{"formula": "CdPbSe2", "sg": "R-3m, no. 166", "xc": "r²SCANh", "theoretical band gap [eV]": 1.12}
{"formula": "LaGaTe2", "sg": "P21/m", "xc": "an optimally tuned hybrid with spin-orbit coupling", "theoretical band gap [eV]": 1.44}
{"formula": "zero-dimensional perovskite SnCs4Br6", "xc": "hybrid DFT (HSE06)", "theoretical band gap [eV]": 4.07}
{"formula": "BeAgRbBr4", "sg": "P21/m, no. 11", "xc": "r²SCAN+rVV10", "theoretical band gap [eV]": 3.57}
{"formula": "SnNi2LaP", "sg": "P4/nmm, no. 129", "case": "(100) surface, slab thickness = 4.3 Å", "xc": "HSEsol", "theoretical band gap [eV]": 0.00}
{"formula": "InCuSTe", "sg": "I212121, no. 24", "xc": "r²SCAN+SOC", "remark": "doubtful: the gap is so narrow that the bands may be crossed or inverted", "theoretical band gap [eV]": 0.12}
{"formula": "MoTiSSe3", "sg": "P3m1, no. 156", "xc": "vdW-DF-cx", "theoretical band gap [eV]": 0.00}
{"formula": "Ru2Lu3Ge3", "sg": "Cmcm, no. 63", "xc": "DFT (r2SCAN)", "theoretical band gap [eV]": 0.00}
{"formula": "Ba4SbS2", "sg": "Cmcm", "xc": "hybrid DFT (HSE06)", "theoretical band gap [eV]": 0.08}
{"formula": "WTaC2", "sg": "P-6m2, no. 187", "case": "(11-20) surface, slab thickness = 4.4 Å", "xc": "DFT (PBEsol)", "theoretical band gap [eV]": 0.00}
{"formula": "GaYF6", "sg": "Fm-3m, no. 225", "xc": "hybrid DFT (HSE06)", "theoretical band gap [eV]": 9.03}
{"formula": "Ag3SnSe3", "sg": "R-3", "xc": "DFT (r2SCAN)", "theoretical band gap [eV]": 0.00}
{"formula": "LaLi3N2", "sg": "Pmc21, no. 26", "xc": "hybrid DFT (HSE06)", "theoretical band gap [eV]": 2.22}
{"formula": "Nb2AcCsO7", "sg": "P4/mmm, no. 123", "xc": "hybrid DFT (HSE06)", "theoretical band gap [eV]": 3.12}
{"formula": "MgLaCaSbO6", "sg": "P21, no. 4", "xc": "r²SCANh", "theoretical band gap [eV]": 5.55}
{"formula": "Al8N3As4Sb", "sg": "P3m1, no. 156", "case": "using the Ga8N3As4Sb cell parameters", "xc": "DFT (r2SCAN)", "theoretical band gap [eV]": 0.00}